orthorhombic CeAmZr$_2$O$_7$ in Imma by r2SCAN+U shifted to the HSE06 gap -> a-axis refractive index at 589 nm 2.14, refractive index n along [010] at λ = 589 nm 2.14, c-axis refractive index at 589 nm 2.15
orthorhombic Rb$_5$CmO$_4$ in Pmmn by r2SCAN+rVV10 -> Cm-site μ$_{spin}$ magnitude (incl. SO coupling) 5.93 Bohr magnetons
rhombohedral TlPd$_2$S$_3$ in R$\bar{3}$m by r2SCAN shifted to the HSE06 gap -> calculated energy difference ΔE (absorption onset minus band gap) 0.19 eV, lowest photon energy with direct absorption coefficient α$_{dir}$ ≥ 10 μm⁻¹ 1.98 eV, α$_{direct}$ at λ = 589 nm 34 per μm, photovoltaic efficiency limit of a 0.5 μm film from direct optical transitions 24.5 %
trigonal ordered Mg$_{0.8}$Cd$_{0.2}$Se in P3m1 by r2SCAN and r2SCAN+rVV10 (remark: signs depend on the cell's orientation) -> linear electrooptic coefficient r22 (electronic only) 0.52 pm/V, linear electrooptic coefficient r13 (electronic only) -0.52 pm/V, linear electrooptic coefficient r51 (electronic only) -0.51 pm/V, linear electrooptic coefficient r33 (electronic only) 0.74 pm/V
Sr9Co2Mn5O21 in C2/c by r2SCAN+U -> first-order pressure coefficient of the electronic gap 6.3 meV/GPa, calculated volumetric deformation potential of the energy gap -0.71 eV, calculated a$_V$ (lowest direct gap) -0.66 eV, fractional change in magnetic moment per fractional change in volume 0.24, bulk modulus B 112 GPa
triclinic Na$_2$BSO$_4$F$_3$ in P$\bar{1}$ by r2SCAN -> elastic stiffness C24 -0.8 GPa, elastic stiffness C25 1.2 GPa, elastic stiffness C26 2.5 GPa, elastic stiffness C34 -3.7 GPa, elastic stiffness C35 15.5 GPa, elastic stiffness C36 -3.6 GPa
Cr3Si-type Nb$_3$Rh, (100) surface, Nb$_2$Rh-terminated, with Nb beneath by r2SCAN -> work function Φ 4.31 eV
rhombohedral Na$_3$In$_3$GeI$_8$ in R$\bar{3}$m by r2SCAN+rVV10 -> energy above the convex hull 88 meV/atom, cohesive energy per atom 2.61 eV per atom, ρ 4.33 g cm⁻³, formation energy with SOC -0.793 eV per atom
tetragonal Ni$_2$IrZn$_4$ in I4/mmm by r2SCAN -> product of resistivity and electron mean free path along the least favourable axis 19.0 ×10⁻¹⁶ Ω m²
monoclinic CsCuCl$_3$ (cesium trichlorocuprate(II)) in C2/m by HSE06 -> max abs(m) in Cu atomic spheres 0.68 Bohr magnetons; vs experiment: CsCuCl3 (phase not stated): ordered moment 0.58 μB (for Cu, 4.2 K, neutron diffraction)
BaZrAsPO8 in Cm, -1.6% biaxial strain in the (001) plane by HSE06 -> calculated smallest valence-to-conduction band gap at the same k-point 6.055 eV
tetragonal Li$_4$Pt in I4/m by r2SCAN -> energy width ΔE of the hyperbolic window 0.00 eV, ⟨ε$_2$^inter⟩ (800–2500 nm) 31
tetragonal YAgIn$_5$ in P4/mmm by r2SCAN -> reflectivity (450 nm) 66 %, reflectivity (550 nm) 69 %, reflectivity (633 nm) 71 %, reflectivity (650 nm) 71 %
orthorhombic CuInNO in Pmc2$_1$ by r2SCAN+rVV10 (remark: doubtful: it includes the strain energy of another functional's geometry) -> heat of formation -0.35 eV per atom
rhombohedral Bi$_2$NiPtO$_6$ in R3 by r2SCAN+U -> electron DOS effective mass 1.4 m₀, effective DOS N$_c$ (T = 300 K) 4.3e+19 cm^-3, gap to the next-higher conduction band in the same spin channel 0.57 eV, effective mass of a hole (m*$_h$) 2.6 m₀, effective hole mass for density of states calculations 5.5 m₀, effective density of states at the valence band edge at 300 K 3.2e+20 cm^-3
Ba2ZnWO6 in Fm-3m, at 300 K by r2SCAN -> percentage ratio of third-order to harmonic forces under classical thermal sampling 16, four-phonon percentage of the total scattering rate of heat-carrying phonons 12, coherence contribution to lattice thermal conductivity in percent 7
glassy Ni$_5$W$_3$B$_2$ by r2SCAN (remark: a learned potential made the glass) -> c$_v$ (harmonic, 100 K) 0.144 kJ/(kg K), c$_v$ (harmonic, 150 K) 0.192 kJ/(kg K), c$_v$ (harmonic, 200 K) 0.220 kJ/(kg K), c$_v$ (harmonic, 250 K) 0.239 kJ/(kg K), c$_v$ (harmonic, 300 K) 0.251 kJ/(kg K), c$_v$ (harmonic, 400 K) 0.265 kJ/(kg K)
monoclinic Ag$_3$MoI$_2$Br$_6$ in C2/m by r2SCAN+U+rVV10 -> calculated band gap with SOC 0.00 eV
cubic AuSbF$_6$ in Fm$\bar{3}$m by r2SCAN shifted to the HSE06 gap -> α$_{direct}$ at λ = 589 nm 0.12 per μm, photovoltaic efficiency limit of a 0.5 μm film from direct optical transitions 15.3 %
CaSn2Te4 in Cmcm by r2SCAN+rVV10 -> DOS-weighted average of E − E$_F$ over occupied Te 5p states -2.71 eV
Ba3Mn2ZrO9 in P63/mmc, at 600 K by r2SCAN+U -> lattice contribution to the thermal conductivity parallel to a 3.0 W/mK, lattice thermal conductivity along [010] 3.0 W/mK, κ$_{ph}$ ∥ c 3.3 W/mK
hexagonal La$_2$Co$_7$ in P6$_3$/mmc by r2SCAN -> ρ 8.27 g cm⁻³
orthorhombic Al$_3$GaSi$_2$O$_{10}$ in Pnn2 by PBEsol -> lowest Γ-point phonon frequency excluding acoustic modes (imaginary reported as negative) 105.2 cm⁻¹, relative permittivity ε$_r$ (electronic contribution, averaged over directions) 2.942, polarization-averaged long-wavelength refractive index 1.715
amorphous Ge17Se55Te28 by r2SCAN+rVV10 (remark: a learned potential made the glass; this method failed its lab check; its conductivities tend to be low) -> harmonic (Allen-Feldman) thermal conductivity at 600 K 0.124 W/mK